Calculated properties

Mg7In2Al2 (C2/m, monoclinic) was studied in r2SCAN, where its N(E_F) equals 0.37 per eV per atom.